First-principles data

Ag3OI (Pm-3m) / DFT-r2SCAN / density of states within about 0.2 eV of the Fermi energy: 0.164 states/eV per atom
(CH3OCl)(HCl) (#4) / r2SCAN+D4 / enthalpy of formation: -0.6 eV per atom
PtRb2Cl5 (#123) / HSEsol / crystallographic density D_x: 3.76 g cm⁻³ / energy relative to competing phases: 38 meV atom⁻¹
ZnCuSeBr (#59) / r2SCAN+D4 (remark: or more) / effective hole mass m_h* along the direction of largest mass: 50 m0
CdAuCa (#62) / DFT-r2SCAN / average volume per atom: 24 A^3/atom
BeNaBr3 (#15) / r2SCAN+rVV10 / frequency of the lowest-lying optical mode: 36 cm^-1 / ω_max(Γ) with LO–TO splitting: 576 cm^-1 / total bandwidth of hyperbolic dispersion: 225 cm^-1 / lowest polar phonon frequency: 42 cm^-1
dipotassium tellurate (K2TeO4) (#139) / r2SCAN+rVV10 / enthalpy of formation: -1.6 eV per atom
In2S3, sheet, two layers, turned 180°, S over In / PET-OMAD-S+D3(BJ) (machine-learned potential) / interlayer binding energy of the bilayer: 0.517 J/m2
Au2Pt3Rb2 (#166) / DFT-r2SCAN / crystallographic density D_x: 10.70 g cm⁻³ / cohesive energy E_c: 3.70 eV per atom / total density of states (TDOS) at E_F: 0.69 per eV per atom
BeTl2SiTe4 (#121) / r2SCAN, of the electrons alone / Δn: 0.076 / refractive index (RI): 3.312
Ti2Ga (P63/mmc), -1.5% biaxial strain in the (0001) plane / DFT-PBEsol / cell length a: 4.408 Å / unit-cell parameter c: 5.433 Å / crystallographic density D_x: 6.011 g cm⁻³ / mean nearest-neighbor separation: 2.602 Å / shortest Ti–neighbor distance in the first coordination shell: 2.545 Å / maximum first-shell Ti–neighbour separation r_max: 2.885 Å [expt.: unstrained Ti2Ga (B8_2 (Ni2In type), P63/mmc): a = 4.514 Å]
Na6HCl3 (#99) / r2SCAN, from the optical spectrum / free-carrier plasma energy: 2.10 eV